DFT results

HSE06 gives Y_Zr-Nb_Zr in baddeleyite (ZrO2) (remark: shallow levels aren't counted) a highest stable charge state of 1 e and a minimum stable defect charge q of -2 e.